## Cr4PuSe8 (R-3m)
DFT-HSE06 results
calculated band gap E$_g$: 0.0 eV

## Bi2OS2 (Cmc21)
DFT-r2SCAN results
highest longitudinal piezoelectric constant e: 1.51 C m⁻²
longitudinal piezoelectric d constant maximised over direction: 51.8 pC/N
maximum shear piezoelectric coefficient d: 72.7 pC/N
magnitude of the hydrostatic piezoelectric coefficient d$_h$: 21.2 pC/N
maximum g$_{33}$ over all directions: 157 mV m/N
maximum thickness-mode electromechanical coupling coefficient k_t²: 11.8 %

## ZrS$_2$ (No. 186), interstitial Li atom
DFT-HSE06 results
(1+/0) charge transition level above the VBM: 1.76 eV
(1+/0) charge transition level below the CBM: 0.02 eV

## CuLiCl$_4$ (No. 14)
r²SCAN+rVV10 results
hole DOS effective mass: 11 m0
300 K effective density of valence-band states N$_V$: 9e+20 cm^-3
energy offset between the first and second valence bands: 0.00 eV